compound; space group; system; method; remark; result
Ni3InGeS2; R-3m, no. 166; (0001) surface, sites: 2; the study of adsorption in the RPA (on RPBE's orbitals and structures); -; energy of CO on one atom less that at its best other site, in the RPA -0.01 eV
Zr2ZnSb3; P-4m2; -; r2SCAN meta-GGA; -; "wavelength (dip in reflectance) 560 nm; reflectance (dip in reflectance) 40 %"
Zn3Mo2O9 (10-2)/ZnSiO3 (110) interface; -; -; r2SCAN+rVV10 with HSE06 band edges; -; "valence offset (film less substrate) 0.73 eV; conduction offset (film less substrate) -0.42 eV"
Fe8Ir; I4/mmm; -; r2SCAN meta-GGA; -; "width of hyperbolic range 0.00 eV; mean interband ε2 from 800 to 2500 nm 34"
Ti5Rh6Al; Immm, no. 71; -; r2SCAN meta-GGA; -; "plasma frequency 3.48 eV; rms Fermi velocity 3.22 ×10⁵ m/s; resistivity times mean free path 14.7 ×10⁻¹⁶ Ω m²; lowest plasma frequency 2.05 eV; highest plasma frequency 4.95 eV; resistivity times mean free path along best axis 8.06 ×10⁻¹⁶ Ω m²"
K4Fe2O5; P21/c, no. 14; -; HSE06 hybrid DFT; -; "electronic permittivity 3.18; refractive index 1.78; birefringence 0.066; reflectance below the gap 0.079; electronic polarisability 18.5 Å³ per formula unit"
Sc2HfNi3; Cmmm, no. 65; -; r2SCAN meta-GGA; -; "unscreened plasma energy of free electrons 5.36 eV; least unscreened plasma energy over polarisations 4.71 eV; lowest plasmon 13.59 eV; sunlight absorbed by an opaque piece 42 %; daylight through a 10 nm film 42 %; width of hyperbolic range 0.00 eV"
ordered Cs0.875Na0.125Si; Pa-3, no. 205; -; r2SCAN meta-GGA; -; "field gradient Vzz (Na) -2.20 ×10²¹ V/m²; field gradient's asymmetry (Na) 0.00; quadrupole coupling size (Na) 5.54 MHz; highest NQR line (Na) 2.77 MHz"
MgMnV2O6; Cm, no. 8; -; r2SCAN+U; -; "electron mass (at 14° from the normal to the ab plane) 5.9 m_e; electron mass (at 14° from a) 7.3 m_e; electron mass (along b) 17 m_e"
Ca3Fe2Re2O12; P1; -; r2SCAN+U; -; sizes of spin moments (with spin-orbit coupling, Fe) 3.52 μB
Mg5Pt4Ga; P4/mmm; -; r2SCAN meta-GGA; -; "electrons per atom (filled shells, Pt 5d) 9.4; band centre from the Fermi level (filled shells, Pt 5d) -3.38 eV; electrons per atom (filled shells, Ga 4s) 1.5; band centre from the Fermi level (filled shells, Ga 4s) -6.15 eV; electrons per atom (filled shells, Ga 4p) 2.8; band centre from the Fermi level (filled shells, Ga 4p) -3.18 eV"
YCuZnP2; P3m1, no. 156; -; HSE06 hybrid DFT; -; computed band gap 0.49 eV
YMoGe; Pnma, no. 62; -; r2SCAN meta-GGA; -; "absorption of a small sphere in water (400 to 700 nm) 13 μm²/μm³; absorption of a small sphere in water (700 to 1350 nm) 4.7 μm²/μm³"
Ta/CdSe (0001); -; -; r2SCAN meta-GGA; -; interface energy 0.121 J/m²
Ba2In4Sn3Ge; P-4m2, no. 115; -; r2SCAN meta-GGA; -; states at Fermi level with spin-orbit coupling 0.32 per eV per atom
FeTeSe; Pmn21, no. 31; -; r2SCAN meta-GGA; -; "mean Bader charge (Fe) 0.82 e; mean Bader charge (Te) -0.18 e; mean Bader charge (Se) -0.64 e"
TlNO2 (thallium nitrite); P3121, no. 152; -; DFT (PBEsol); -; volume 15.9 Å³/atom
Cu2WO4; P-1, no. 2; Fe on the Cu site, Wyckoff site 2i, x = 0.22, y = 0.7, z = 0.4; HSE06 hybrid DFT; -; "transition level above valence band (+1/0) 1.54 eV; transition level below conduction band (+1/0) 0.80 eV"
CoIr2Zn; R3m, no. 160; -; r2SCAN meta-GGA; -; "width of hyperbolic range 0.00 eV; mean interband ε2 from 800 to 2500 nm 47"
amorphous Si2N2O; -; F on O's site, mean over sites; HSE06 hybrid DFT; "this method failed its lab check in oxides; a learned potential made the glass; only 1 of 6 sites gave a value"; effective correlation energy U (charge 0) -0.30 eV
Y5CSe4; I4/m, no. 87; -; r2SCAN meta-GGA; -; "plasma frequency 4.34 eV; rms Fermi velocity 6.16 ×10⁵ m/s; resistivity times mean free path 16.7 ×10⁻¹⁶ Ω m²; lowest plasma frequency 4.05 eV; highest plasma frequency 4.85 eV; resistivity times mean free path along best axis 14.7 ×10⁻¹⁶ Ω m²"
Sn2PN3; P21, no. 4; -; HSE06 hybrid DFT; -; computed band gap 0.48 eV
Ba2SrPbPt2O6; Cm, no. 8; +1.6% biaxial (010) strain at constant perpendicular cell length; DFT (PBEsol); -; lowest optical phonon at the zone centre (negative if imaginary) 28.74 cm⁻¹
HfRuP; Pnma, no. 62; -; r2SCAN meta-GGA; -; "unscreened plasma energy of free electrons 2.80 eV; least unscreened plasma energy over polarisations 2.59 eV; lowest plasmon 21.83 eV; sunlight absorbed by an opaque piece 49 %; daylight through a 10 nm film 21 %; width of hyperbolic range 0.00 eV"
InAl2P3; Cc, no. 9; -; r2SCAN meta-GGA; -; "largest shear thickness coupling k2 0.0 %; largest clamped film e31f 0.03 C/m²; largest harvesting figure 0 GPa"
Cs3NaMoWO8; P3m1; -; DFT (PBEsol); without LO-TO splitting; highest zone-center phonon 925 cm-1
Sr5Pb4; Pnma, no. 62; -; r2SCAN meta-GGA; -; "nearest neighbours (Pb–Pb) 3.02 Å; nearest neighbours (Sr–Pb) 3.35 Å"
Ga2AlCrO6; R3; -; r2SCAN+U; -; "electrons per atom (filled shells, Ga 4s) 0.5; band centre from the valence band top (filled shells, Ga 4s) -6.39 eV; electrons per atom (filled shells, Ga 4p) 0.7; band centre from the valence band top (filled shells, Ga 4p) -4.44 eV; electrons per atom (filled shells, Al 3p) 0.6; band centre from the valence band top (filled shells, Al 3p) -4.49 eV"
SrGeP2O8; C2/m; +1% uniaxial strain along [010], other dimensions held; r2SCAN meta-GGA; -; "lowest optical phonon at the zone centre (negative if imaginary) 54.53 cm⁻¹; mean electronic relative permittivity 2.803; long-wavelength refractive index (mean over directions) 1.674"
orthorhombic lithium vanadyl phosphate; -; 300 K; r2SCAN+U; -; "frequency below which heat is carried (50%) 85 cm-1; frequency below which heat is carried (90%) 331 cm-1"
Cs8Ta6O19; I4/m; -; r2SCAN meta-GGA; -; "electron density of states mass 0.76 m_e; effective density of conduction states at 300 K 1.7e+19 per cm³; distance to the next conduction band 0.45 eV; hole density of states mass 27 m_e; effective density of valence states at 300 K 3.5e+21 per cm³; distance to the next valence band 0.00 eV"
FePdSi; P4/nmm, no. 129; -; r2SCAN meta-GGA; -; states at the Fermi level 0.23 per eV per atom